DFT results

- Nb$_2$SrPbO$_6$ in P4/mmm, tetragonal: DFT (PBE) conventional cell volume 135.0 Å³, number of atoms in the cell 10, volume per atom 13.50 Å³
- Sn$_3$AgSr$_2$ in Cm, monoclinic: MACE-MPA-0 (machine-learned potential) unit cell volume 354.1 Å³, number of formula units Z 2
- Zn2InAsSe2 in Pmn21: r2SCAN+rVV10 conventional cell volume (Z = 2) 291.7 Å³, volume per atom 24.31 Å³
- IrNaK$_2$H$_6$ in Fm$\bar{3}$m, cubic: PET-MAD-S 1.6 (machine-learned potential) conventional cell volume 521.9 Å³, number of atoms in the cell 40
- AcPm$_3$K$_4$O$_8$ in R$\bar{3}$m, rhombohedral: DFT (r2SCAN) unit cell volume (hexagonal axes) 867.4 Å³, number of formula units Z 3
- CdCuAgSiS$_4$ in I$\bar{4}$, tetragonal: HSE06+D3 cell volume V (Z = 2) 319.4 Å³, volume per atom 19.96 Å³
- Zn$_3$La in Pm$\bar{3}$m, cubic: DFT (PBEsol) cell volume V (Z = 1) 83.89 Å³
- Au3In2Bi2 in C2/m: DFT (PBEsol) unit cell volume 339.7 Å³, number of atoms in the cell 14, volume per atom 24.27 Å³
- In$_2$BN$_3$ in Cmc2$_1$, orthorhombic: PET-MAD-S 1.6 (machine-learned potential) cell volume V 271.7 Å³, number of atoms in the cell 24, volume per atom 11.32 Å³
- Al$_2$CuIr in Fm$\bar{3}$m, cubic: hybrid DFT (HSE06) unit cell volume 214.0 Å³, number of atoms in the cell 16
- AlMg$_4$Y$_5$ in P4/mmm, tetragonal: DFT (r2SCAN) unit-cell volume (Z = 1) 267.9 Å³, volume per atom 26.79 Å³
- molybdenum monophosphide (MoP) in P$\bar{6}$m2, hexagonal: DFT (PBEsol) conventional cell volume 28.24 Å³, number of formula units Z 1, volume per atom 14.12 Å³
- Gd2Co2B3C in P1: PET-OMat-S (machine-learned potential) unit cell volume (Z = 1) 107.7 Å³
- NiLaB in Pnma, orthorhombic: DFT (r2SCAN) volume of the conventional unit cell 205.4 Å³, number of atoms in the cell 12, volume per atom 17.12 Å³
- TaTe2Br6 in P-1: DFT (r2SCAN) unit cell volume (Z = 2) 733.0 Å³
- Hf$_2$SbS$_4$Br$_3$ in P$\bar{3}$, trigonal: DFT (PBE) unit cell volume 668.0 Å³, number of formula units Z 2
- AgCuY$_2$Se$_4$ in Pm, monoclinic: DFT (PBEsol) unit cell volume 188.8 Å³, number of atoms in the cell 8
- TiZr$_4$C$_2$Se in P$\bar{6}$m2, hexagonal: r2SCAN+rVV10 volume of the unit cell (Z = 1) 135.4 Å³
- VCdInBr$_6$ in P312, trigonal: DFT (PBEsol) unit cell volume (9 atoms) 273.4 Å³
- Ga$_2$Mg$_2$CaN$_4$ in Cm, monoclinic: PET-OMat-S (machine-learned potential) conventional cell volume (Z = 2) 231.5 Å³
- Rb2O in P63/mmc: DFT (r2SCAN) unit cell volume 142.6 Å³, number of formula units Z 2
- MoIr$_2$O$_6$ in P4$_2$/mnm, tetragonal: r2SCAN+U unit cell volume (18 atoms) 196.4 Å³
- Ga$_3$In$_4$N$_7$ in R3m, rhombohedral: PET-OMAD-S (machine-learned potential) unit cell volume (hexagonal axes, 42 atoms) 576.7 Å³
- CrB-type niobium monoboride in Cmcm, orthorhombic: DFT-LDA conventional cell volume (Z = 4) 89.37 Å³